compound & symmetry & method & remark & total spin moment [μB per formula unit] \\
\hline
CdCr$_2$SnO$_6$ & R3 & HSE06 hybrid DFT & other calculations of this phase find no net moment & 6.0 \\
LiZn2AlTe4 & I-42m & r²SCAN+rVV10 & - & 0.00 \\
TlThN & P4/nmm & r2SCAN meta-GGA & - & 0.00 \\
Ca$_2$ZrMnO$_6$ & Fm$\bar{3}$m & DD-PBE0 & not the ground state & 3.0 \\